DFT results

compound & space group & functional & result \\
\hline
LaCm3O4Br4 & Amm2 & r2SCAN+rVV10 & volume of the unit cell 491.5 Å³; number of atoms in the cell 24 \\
MnCrF7 & Cccm & r2SCAN+U+rVV10 & volume of the unit cell (36 atoms) 531.0 Å³ \\
Rb3Ag2NiF9 & P-3m1, trigonal & r2SCAN+U & volume of the unit cell (Z = 1) 231.6 Å³ \\
rock-salt InAs & Fm-3m & r2SCAN & volume of the unit cell (8 atoms) 183.6 Å³ \\
Ni10Co5OsTe32 & C2/m, monoclinic & r2SCAN & volume of the unit cell 2268 Å³; number of formula units Z 2; volume per atom 23.63 Å³ \\
Bi2Se2Te & Immm & r2SCAN & volume of the unit cell 346.6 Å³; number of formula units Z 2 \\
β-MoB & - & PBE & volume of the unit cell 83.32 Å³; number of formula units Z 4 \\
SiO2 & I41/amd & vdW-DF2 & volume of the unit cell (12 atoms) 109.5 Å³; volume per atom 9.129 Å³ \\
ZrTi3Si2Ge2 & Pm, monoclinic & PBEsol & volume of the unit cell 126.3 Å³; number of atoms in the cell 8 \\
SiS2 & Pnnm, orthorhombic & SCAN & volume of the unit cell 103.0 Å³; number of atoms in the cell 6 \\
MoTe2 & P21/m & r2SCAN+rVV10 & volume of the unit cell (12 atoms) 313.3 Å³ \\
MgZn2CdS2Se2 & Pm & r2SCAN & volume of the unit cell 186.8 Å³; number of formula units Z 1 \\
Cd2ZnSe3 & Imm2 & r2SCAN+rVV10 & volume of the unit cell (12 atoms) 314.9 Å³ \\
Zr3Rh4Ga8 & Fm-3m, cubic & r2SCAN & volume of the unit cell (Z = 8) 1902 Å³ \\
FrAt & Pm-3m, cubic & r2SCAN+rVV10 & volume of the unit cell (2 atoms) 104.5 Å³ \\
IrO2 & P42/mnm, tetragonal & PBEsol & volume of the unit cell (Z = 2) 63.06 Å³ \\
In3GaP4 & P-4m2 & vdW-DF2 & volume of the unit cell 215.3 Å³; number of atoms in the cell 8 \\
GaAl2As3 & Immm, orthorhombic & LDA & volume of the unit cell 215.8 Å³; number of formula units Z 2 \\
CaTlSbCl6 & P312, trigonal & PET-OMAD-S (machine-learned potential) & volume of the unit cell (9 atoms) 284.5 Å³ \\
TiO2(B) & C2/m & r2SCAN+U & volume of the unit cell 286.8 Å³; number of atoms in the cell 24 \\
TaMoS3Se & P3m1, trigonal & PBE+D3(BJ) & volume of the unit cell (Z = 1) 111.7 Å³; volume per atom 18.62 Å³ \\
RbTlV2O6 & C2/c, monoclinic & r2SCAN & volume of the unit cell (Z = 4) 731.2 Å³; volume per atom 18.28 Å³ \\
K3NaVBr6 & R-3m, rhombohedral & r2SCAN+U & volume of the unit cell (hexagonal axes, Z = 3) 1119 Å³ \\
MnPd3Au2 & Cmmm, orthorhombic & r2SCAN & volume of the unit cell (Z = 2) 189.0 Å³ \\